Compound, Symmetry, Functional, Absolute deviation of the functional's formation energy E_f from the RPA value [eV/atom]
palladium germanide Pd7Ge, "Fm-3m, No. 225", derived from r2SCAN and from the RPA on formation and cohesion (on r2SCAN's orbitals), 0.02